Calculated properties

Formula; Space group; System; Functional; Result
IrPdCuAl; F-43m; under uniaxial strain of +1% in the [110] direction, other dimensions fixed; PBEsol; lowest zone-center optical phonon frequency (negative if imaginary) 148.8 cm^-1
ScFClI; R3m; -; rVV10; lowest zone-center optical phonon frequency (negative if imaginary) 90.22 cm^-1
Ca3BiBrCl2; P4/mmm; -; PBEsol; "lowest zone-center optical phonon frequency (negative if imaginary) -40.52 cm^-1; mean electronic dielectric constant ε_∞ 5.171; n_avg (long-wavelength limit, mean over directions) 2.274; double refraction (n_e − n_o) -0.070"
Ga3Al2PAs4; R3m; -; GFN1-xTB (tight binding); lowest zone-center optical phonon frequency (negative if imaginary) 38.21 cm^-1